- BaSn(SO4)2 (#147): r2SCAN elastic constant C11 42.3 GPa, elastic constant C12 6.3 GPa, elastic constant C13 22.6 GPa, elastic constant C33 74.6 GPa, elastic constant C44 24.9 GPa, elastic constant C14 5.4 GPa
- CaAgZn2 (#63): r2SCAN elastic constant C11 99.5 GPa, elastic constant C12 35.5 GPa, elastic constant C13 52.0 GPa, elastic constant C22 92.3 GPa, elastic constant C23 49.0 GPa, elastic constant C33 80.1 GPa
- SrNiC2 (#38): r2SCAN elastic constant C44 113 GPa, elastic constant C55 54.7 GPa, elastic constant C66 51.9 GPa
- wollastonite (CaSiO3) (P-1): r2SCAN elastic constant C24 3.1 GPa, elastic constant C25 -2.3 GPa, elastic constant C26 2.5 GPa, elastic constant C34 3.6 GPa, elastic constant C35 11.4 GPa, elastic constant C36 2.2 GPa
- Ag2ZnAl2 (#15): r2SCAN elastic constant C11 104 GPa, elastic constant C12 79.9 GPa, elastic constant C13 81.6 GPa, elastic constant C22 176 GPa, elastic constant C23 70.0 GPa, elastic constant C33 169 GPa
- Ti4Zn3Al (#47): r2SCAN elastic constant C44 81.7 GPa, elastic constant C55 112 GPa, elastic constant C66 113 GPa
- CaY2Pd3Al3 (#38): r2SCAN elastic constant C44 32.5 GPa, elastic constant C55 41.0 GPa, elastic constant C66 52.2 GPa
- LaI2F (#194): r2SCAN+rVV10 elastic constant C11 79.2 GPa, elastic constant C12 33.0 GPa, elastic constant C13 8.2 GPa, elastic constant C33 27.1 GPa, elastic constant C44 7.0 GPa
- Ba2(Se2O5)(SeO3) (#2): r2SCAN elastic constant C44 11.7 GPa, elastic constant C55 22.2 GPa, elastic constant C66 7.4 GPa, elastic constant C14 0.6 GPa, elastic constant C15 -5.2 GPa, elastic constant C16 -2.2 GPa
- Ti5B6 (Cmmm): r2SCAN elastic constant C44 211 GPa, elastic constant C55 247 GPa, elastic constant C66 220 GPa
- Ti3CrCo2 (#65): r2SCAN elastic constant C11 231 GPa, elastic constant C12 82.9 GPa, elastic constant C13 86.4 GPa, elastic constant C22 218 GPa, elastic constant C23 75.5 GPa, elastic constant C33 262 GPa
- TaFe4Pt (#216): r2SCAN elastic constant C11 321 GPa, elastic constant C12 163 GPa, elastic constant C44 129 GPa